[HSE06 hybrid DFT] NiPdGe [P4/nmm], +0.5% uniaxial strain along [001]: density of states within about 0.2 eV of the Fermi energy = 0.133 states/eV per atom, strain energy Es = 0.225 meV per atom, uniaxial stress (+ tensile, − compressive) = 1.063 GPa
[r2SCAN meta-GGA] InPt2Sc [P6_3/mmc]: density of states within about 0.2 eV of the Fermi energy = 0.567 states/eV per atom
[r2SCAN meta-GGA] NbPt [P2/m]: density of states within about 0.2 eV of the Fermi energy = 0.531 states/eV per atom
[SOGGA] GaInTiY [F-43m], on the lattice of YScInGa: density of states within about 0.2 eV of the Fermi energy = 1.152 states/eV per atom, mean magnitude of the group velocity on the Fermi surface = 2.462 10⁵ m/s, spin polarisation of the electronic states near the Fermi level = 50.09 %, maximum site-projected spin moment = 0.804 μ_B
[DFT-LDA] ZnV4GeC2 [P-6m2]: density of states within about 0.2 eV of the Fermi energy = 0.555 states/eV per atom
[DFT-LDA] UGeSe [I4/mmm]: density of states within about 0.2 eV of the Fermi energy = 1.733 states/eV per atom, spin polarisation of the electronic states near the Fermi level = 65.08 %, maximum site-projected spin moment = 1.453 μ_B [observed: ordered moment = 0.3 μB (UGeTe type, for U)]
[GGA-PBEsol] B3Al2P4As [R3m]: density of states within about 0.2 eV of the Fermi energy = 0.128 states/eV per atom
[HSE06 hybrid DFT] MoW2HfSi4 [Pm]: density of states within about 0.2 eV of the Fermi energy = 0.305 states/eV per atom